DFT results

Task: estimate the r²SCAN result for 6H-silicon carbide.
Answer: largest shear thickness coupling k2 0.0 %, largest clamped film e31f 0.01 C/m² and largest harvesting figure 0 GPa

Task: estimate the HSE result for a missing Al atom paired with a Hf substitutional on Al in θ-alumina.
Answer: binding energy (positive if they attract) (Hf_Al(+1) + v_Al(0) → Hf_Al–v_Al(+1)) 0.38 eV, binding energy (positive if they attract) (Hf_Al(+1) + v_Al(-1) → Hf_Al–v_Al(0)) 0.62 eV and binding energy (positive if they attract) (Hf_Al(+1) + v_Al(-2) → Hf_Al–v_Al(-1)) 1.19 eV

Task: estimate the r²SCAN+U result for Zn3CoO4 in Pmn21.
Answer: rms displacement at 298 K (Zn, a) 0.086 Å, rms displacement at 298 K (Zn, b) 0.087 Å, rms displacement at 298 K (Zn, c) 0.090 Å, rms displacement at 298 K (Co, a) 0.084 Å, rms displacement at 298 K (Co, b) 0.085 Å and rms displacement at 298 K (Co, c) 0.090 Å

Task: estimate the r²SCAN result for MgNi4Al8 in #139.
Answer: elastic constant (C11) 267 GPa, elastic constant (C12) 75.8 GPa, elastic constant (C13) 60.8 GPa, elastic constant (C33) 251 GPa, elastic constant (C44) 62.0 GPa and elastic constant (C66) 71.4 GPa

Q: What does r²SCAN give for ordered PbS0.1Se0.1Te0.8 in #12?
A: The calculated smallest direct gap is 0.610 eV.

Task: estimate the r²SCAN+rVV10 result for C36H34O2 in #2.
Answer: distance to the next valence band 0.69 eV

Task: estimate the the Bethe-Salpeter equation (on r²SCAN's bands, from G0W0's gap) result for MoO3 in R3 (gap: G0W0).
Answer: calculated photon energy of the first bright exciton (counted from G0W0's gap) 3.55 eV

Q: What does r²SCAN give for ZrIr in Pmma?
A: The refractive index at 193 nm is 1.731 and the extinction coefficient at 193 nm is 2.764.

Task: estimate the r²SCAN+rVV10 result for Ag2ZnSiTeSe3 in Cm.
Answer: bulk modulus 55 GPa

Task: estimate the r²SCAN+rVV10 result for C8H6Br2CdN4 in Cmcm.
Answer: hole mass (along c) 0.57 m_e, hole mass (along b) 23 m_e and hole mass (along a) 30 m_e

Q: What does HSE give for Ga5N2P2As(100) in #44 (3.6 Å film)?
A: The surface energy is 0.56 J/m².

Q: What does PET-MAD-S 1.6 (machine-learned potential) give for Ta2W2Cu in C2/m (remark: without LO-TO splitting)?
A: The highest zone-center phonon frequency is 186 cm⁻¹.

Task: estimate the MACE-MPA-0 (machine-learned potential) result for BaSrCrSnO6 in F-43m (+1.5% biaxial strain in the (001) plane).
Answer: volume 13.4 Å³ per atom

Task: estimate the r²SCAN result for Ni4ZnGa3 in #229.
Answer: net magnetic moment 0.00 μB per atom

Q: What does r²SCAN+rVV10 give for Rb3Y2NpTe6 in #12?
A: The sizes of spin moments (with spin-orbit coupling, Np) is 3.70 μB and the net spin moment (with spin-orbit coupling) is 3.88 μB per formula unit.

Q: What does r²SCAN+rVV10 give for monolayer HfSe2 supported on CoSi2 (110)?
A: The unrelaxed work of separation is 0.553 J/m², the spacing is 2.659 Å, the work function of the contact is 5.060 eV and the change of vacuum level on adding the sheet is -0.132 eV.

Task: estimate the PET-OMat-S (machine-learned potential) result for NbNi5 in #216 (at 2 GPa) (remark: without LO-TO splitting).
Answer: highest zone-center phonon frequency 447 cm⁻¹

Task: estimate the r²SCAN result for RbAuC2 in #123.
Answer: mean Bader basin volume (Rb) 29.7 Å³, mean Bader basin volume (Au) 40.1 Å³ and mean Bader basin volume (C) 16.4 Å³

Q: What does r²SCAN+rVV10 give for InGaBAs3 in #8 (remark: doubtful: it includes the strain energy of another functional's geometry)?
A: The formation energy is -0.15 eV per atom.

Task: estimate the r²SCAN result for Ag5SbO5 in #12.
Answer: formation energy -0.56 eV per atom

Q: What does HSE give for Pb3PtS7Te in #160?
A: The calculated band gap is 0.99 eV.

Q: What does HSE give for BaAg2Te2 in #139?
A: The calculated band gap is 1.48 eV.

Q: What does r²SCAN with HSE06 band edges give for a Mg substitutional on Al in titanite-type CaAlTaO5?
A: The transition level above valence band (0/-1) is 1.22 eV and the transition level below conduction band (0/-1) is 4.33 eV.

Task: estimate the r²SCAN result for MnCoGe in P3m1.
Answer: rms displacement at 298 K (Mn, c) 0.072 Å, rms displacement at 298 K (Mn, perpendicular to c) 0.082 Å, rms displacement at 298 K (Co, c) 0.111 Å, rms displacement at 298 K (Co, perpendicular to c) 0.074 Å, rms displacement at 298 K (Ge, c) 0.108 Å and rms displacement at 298 K (Ge, perpendicular to c) 0.069 Å